{"formula": "ScSeH", "sg": "P-6m2, no. 187", "xc": "PBEsol", "unit cell volume [Å³]": 40.06, "number of formula units Z": 1}
{"formula": "LaCo4Zn", "sg": "P-6m2", "xc": "r2SCAN", "conventional cell volume [Å³]": 89.52, "number of formula units Z": 1}
{"formula": "YGaAl2O6", "sg": "R3, no. 146", "xc": "MACE-MPA-0 (machine-learned potential)", "cell volume (hexagonal axes, 30 atoms) [Å³]": 309.6}
{"formula": "Cd(NH3)2S", "sg": "C2/c, no. 15", "xc": "r²SCAN+rVV10", "volume of the unit cell [Å³]": 402.4, "number of atoms in the cell": 40}